Formula, Space group, Method, Result
CoScP, Pnma, DFT-r2SCAN, unit cell volume 164.2 Å³; number of formula units Z 4
IrTeF, P3m1, PET-MAD-S 1.6+D3(BJ) (machine-learned potential), unit cell volume (3 atoms) 55.70 Å³